Q: What does r²SCAN give for Ho₂Cu₂Zn in P4/mbm, No. 127?
A: The cell volume is 193.6 Å³ and the number of atoms in the cell is 10.

Q: What does r2SCAN+SOC give for In₅P₂AsN₂ in R3m, No. 160?
A: The cell volume (hexagonal axes) is 656.2 Å³, the number of formula units Z is 3 and the volume per atom is 21.87 Å³.

Q: What does r²SCAN give for EuInN in P4/nmm, No. 129?
A: The unit-cell volume (6 atoms) is 115.3 Å³.

Task: estimate the PBEsol result for IrNi4 in Immm.
Answer: unit cell volume (10 atoms) 112.2 Å³